Simulation summary

tetragonal Pd4Be3 (space group I4/mmm, #139) was studied in DFT-r2SCAN, where its conventional cell volume equals 163.1 Å³ and its number of formula units Z equals 2. Within PBEsol+D3, triclinic Cd2Zn4SeS5 (space group P1, #1) is found to have a conventional cell volume (12 atoms) of 249.1 Å³. Within PET-OMat-S (machine-learned potential), tetragonal HgWO4 (space group I41/a, #88) is found to have a unit-cell volume (24 atoms) of 330.8 Å³ and a volume per atom of 13.78 Å³. tetragonal Cu2InGaS4 (space group I-4, #82) was studied in DFT (LDA), where its unit cell volume equals 304.4 Å³ and its number of formula units Z equals 2. Within DFT-PBE, monoclinic PtNi2 (space group C2/m, #12) is found to have a unit cell volume (Z = 4) of 152.0 Å³. HfPtGe (space group P63mc) was studied in rev-vdW-DF2, where its cell volume (6 atoms) equals 107.2 Å³. rhombohedral KPb3 (space group R-3m, #166) was studied in WC, where its unit-cell volume (hexagonal axes) equals 1153 Å³ and its number of atoms in the cell equals 36. Within rVV10, trigonal Zr2TiS2Se4 (space group P3m1, #156) is found to have a volume of the conventional unit cell of 215.0 Å³, a number of atoms in the cell of 9 and a volume per atom of 23.88 Å³. Within DFT-PBEsol, Zn2SnGe2O8 (space group C2/m) is found to have a unit cell volume (Z = 2) of 286.8 Å³. orthorhombic Na2TaNbO6 (space group Pmm2, #25) was studied in SevenNet-l3i5 (machine-learned potential), where its cell volume equals 128.6 Å³ and its number of formula units Z equals 1. trigonal Zr3SiS8 (space group P-3m1, #164) was studied in r2SCAN+rVV10, where its conventional cell volume (12 atoms) equals 261.2 Å³ and its volume per atom equals 21.77 Å³. orthorhombic Pb3ZrTi2O9 (space group Cmmm, #65) was studied in DFT-r2SCAN, where its cell volume (Z = 2) equals 390.3 Å³ and its volume per atom equals 13.01 Å³. Within r2SCAN+U, triclinic MnHAsO3 (space group P-1, #2) is found to have a unit cell volume (12 atoms) of 178.6 Å³. orthorhombic BaSrCdAs2 (space group Cmc21, #36) was studied in DFT-r2SCAN, where its volume of the unit cell (Z = 4) equals 612.7 Å³. monoclinic AcInTe2 (space group P21/m, #11) was studied in DFT-r2SCAN, where its volume of the unit cell equals 274.5 Å³ and its number of formula units Z equals 2. Within DFT-r2SCAN, In3O4 (space group Fd-3m) is found to have a conventional cell volume (56 atoms) of 795.2 Å³. orthorhombic TiAl (space group Pmm2, #25) was studied in PET-OMat-S (machine-learned potential), where its cell volume V equals 98.86 Å³, its number of formula units Z equals 3 and its volume per atom equals 16.48 Å³. Within PET-OMat-S (machine-learned potential), hexagonal MgLiP (space group P-62m, #189) is found to have a unit-cell volume of 142.9 Å³ and a number of atoms in the cell of 9. Within MACE-MPA-0 (machine-learned potential), orthorhombic SrPtGa3 (space group Cmcm, #63) is found to have a unit cell volume (20 atoms) of 420.1 Å³ and a volume per atom of 21.01 Å³. hexagonal Cs3As (space group P63cm, #185) was studied in r2SCAN+rVV10, where its unit-cell volume (24 atoms) equals 1090 Å³. trigonal SnSi3 (space group P3m1, #156) was studied in DFT-PBE, where its unit cell volume equals 95.81 Å³ and its number of formula units Z equals 1. CsCrWCl6 (space group C2) was studied in r2SCAN+U, where its unit cell volume equals 1168 Å³, its number of formula units Z equals 4 and its volume per atom equals 32.44 Å³. orthorhombic SrYMg4Ir2 (space group Amm2, #38) was studied in MACE-MPA-0 (machine-learned potential), where its unit cell volume equals 366.4 Å³, its number of atoms in the cell equals 16 and its volume per atom equals 22.90 Å³. Within PET-OMAD-S (machine-learned potential), hexagonal Ca3N2 (space group P63/mmc, #194) is found to have a cell volume of 185.7 Å³ and a number of formula units Z of 2.